Calculated properties

tetragonal Ga$_{3}$NAs$_{2}$ (I-4m2) was studied in DFT-r2SCAN (remark: doubtful: the result may have an error that comes from the set-up or the analysis), where its longest Ga bond length in the first coordination shell equals 2.389 Å.